crystal	space group	functional	unit cell volume [Å³]	number of atoms in the cell
HfZrN2	P-6m2	PET-OMat-S (machine-learned potential)	47.75	4